Calculated properties

Crystal  Symmetry  Method  Result
InNbO4  Pnc2  r²SCAN+D3(BJ)+SOC  unit cell volume (12 atoms) 144.6 Å³
TaMoCo6  I4mm  SevenNet-0 (machine-learned potential)  unit cell volume (16 atoms) 190.1 Å³; volume per atom 11.88 Å³
cubic aluminum  P4_132  r2SCAN  unit cell volume (20 atoms) 329.0 Å³; volume per atom 16.45 Å³
wurtzite HgSe  P63mc  PBEsol  unit cell volume (Z = 2) 116.2 Å³